Simulation summary

Calculations on CrAgGe2 (No. 65) with r²SCAN yield a cell volume V (160 atoms) of 3043 Å³.

Calculations on InGa3P2Sb2 (No. 5) with PET-OMAD-S (machine-learned potential) yield a volume of the unit cell of 402.2 Å³, a number of formula units Z of 2 and a volume per atom of 25.14 Å³.

Calculations on Sc2IrZn (No. 225) with PET-OMat-S (machine-learned potential) yield a unit cell volume of 282.0 Å³ and a number of atoms in the cell of 16.

With LDA, we obtain for Pt2Al3 (No. 164) a unit cell volume (5 atoms) of 77.59 Å³.

Calculations on Ca3SbBrCl2 (P4/mmm) with HSE yield a cell volume V (Z = 1) of 218.9 Å³.

With LDA, we obtain for LaTaN2O (P3221) a volume of the unit cell (15 atoms) of 191.7 Å³ and a volume per atom of 12.78 Å³.

Calculations on Fe2AgAl3 (P4/mmm) with GGA-PBEsol yield a unit-cell volume of 77.55 Å³ and a number of atoms in the cell of 6.

Calculations on ZrCuSi2 (P4/nmm) with PET-OMat-S (machine-learned potential) yield a conventional cell volume (8 atoms) of 124.4 Å³.